Calculated properties

tetragonal WGeSi (I4mm, #107) by MACE-MPA-0 (machine-learned potential) -> cell volume (6 atoms) 86.48 Å³
orthorhombic Co<sub>5</sub>Ta<sub>3</sub> (Cmmm, #65) by r2SCAN meta-GGA -> volume of the unit cell 206.2 Å³, number of formula units Z 2
monoclinic AgP<sub>3</sub>O<sub>8</sub> (C2/m, #12) by SCAN+rVV10 -> cell volume (24 atoms) 272.7 Å³
monoclinic LiSb<sub>3</sub>O<sub>8</sub> (C2/m, #12) by mBEEF (remark: doubtful: it relaxed to a cell whose proportions differ from the given one's by over 8%) -> cell volume V 346.4 Å³, number of atoms in the cell 24, volume per atom 14.43 Å³
rhombohedral CoNaF<sub>3</sub> (R3c, #161) by r²SCAN+U -> unit-cell volume (hexagonal axes) 361.8 Å³, number of formula units Z 6
tetragonal AgBGeS<sub>4</sub> (I-4, #82) by HSE06 hybrid DFT -> volume of the unit cell (14 atoms) 280.2 Å³
YMg2NbO6 (R3) by r2SCAN meta-GGA -> volume of the unit cell (hexagonal axes, 30 atoms) 348.0 Å³
orthorhombic ZnSrBaGe (Amm2, #38) by HSE12s -> volume of the conventional unit cell 267.2 Å³, number of atoms in the cell 8
NbRuRhCu (P4mm) by DFT (PBE) -> unit-cell volume (4 atoms) 58.08 Å³
cubic TiAlBaLaO<sub>6</sub> (F-43m, #216) by SCAN -> unit cell volume (40 atoms) 471.2 Å³
tetragonal PtWZr<sub>2</sub> (P4/mmm, #123) by r2SCAN meta-GGA -> cell volume V (4 atoms) 74.24 Å³
tetragonal Co<sub>4</sub>CsP<sub>3</sub> (P4mm, #99) by r2SCAN meta-GGA -> cell volume V (24 atoms) 393.1 Å³